Calculated properties

| Crystal | Space group | Case | Functional | Remark | Result |
|---|---|---|---|---|---|
| BaAg2ZrS4 | I222 | - | r²SCAN+rVV10 | - | c_V(298 K) 0.324 J g⁻¹ K⁻¹ |
| Nd3S2Br5 | Pnma | - | r²SCAN+rVV10 | - | electron band mass 2.00 mₑ |
| ordered Zr0.5Ti0.5O2 | P2/c | titanium vacancy, in the growth environment that most promotes this defect | r²SCAN with HSE06 band edges | - | defect formation energy E^f for a mid-gap Fermi level 4.57 eV |
| K2Cr2TiS6 | C2/m | - | r2SCAN meta-GGA | - | magnitude of e²qQ/h at the Cr site 2.25 MHz; frequency of the uppermost Cr NQR line 1.20 MHz; main component V_zz of the EFG tensor at Ti -0.29 ×10²¹ V/m²; asymmetry parameter of the electric field gradient at Ti 0.21; magnitude of e²qQ/h at the Ti site 1.76 MHz; frequency of the uppermost Ti NQR line 0.375 MHz |
| Tl3Y3HfS8 | R-3m | - | r²SCAN+rVV10 | - | occupied S 3p band center relative to the valence band maximum -2.59 eV |
| 2H-MoSe2 | P63/mmc | bromine-on-selenium substitution | r²SCAN+rVV10 with HSE06 band edges | The perfect crystal gains by a distortion that a defect or a carrier set off in another calculation, so it is probably unstable at 0 K, and these numbers are for the undistorted form | ZPL position for hole capture by a center of charge 0 0.96 eV; Franck–Condon relaxation energy on hole trapping by the 0 charge state 0.11 eV; average phonon energy for hole capture in charge state 0 26 meV; lower bound on the Huang–Rhys factor S for hole capture in charge state 0 4.2; classical hole capture barrier (q = 0) 1.64 eV; PL peak position for radiative hole capture by the 0 charge state 0.85 eV |
| AgCuAuSn | Pmmm | - | r²SCAN+rVV10 | - | formation energy from the elements 0.04 eV atom⁻¹ |
| URhIn5 | P4/mmm | - | r2SCAN meta-GGA | - | U 6d partial density of states at the Fermi level per eV per U atom 0.40; U 5f partial density of states at the Fermi level per eV per U atom 0.69; Rh 4d partial density of states at the Fermi level per eV per Rh atom 0.32; In 5s partial density of states at the Fermi level per eV per In atom 0.034; In 5p partial density of states at the Fermi level per eV per In atom 0.19 |